1. Li₂Co₂(SO₄)₃ (space group Pbcn, no. 60): r2SCAN+U fit to orders, Monte Carlo Néel temperature TN from a fit to the energies of magnetic orderings 11 K